Computed values

We ran GW (G₀W₀@r2SCAN) on 1T-platinum disulphide and found that its calculated smallest valence-to-conduction band separation at the same k-point is 1.47 eV, its spectral weight of the quasiparticle peak at the VBM is 0.74, its quasi-particle pole strength at the conduction band bottom is 0.76, its calculated band gap with SOC is 1.24 eV and its calculated direct band gap with SOC is 1.53 eV. In the lab, it shows a band gap of 0.95 eV.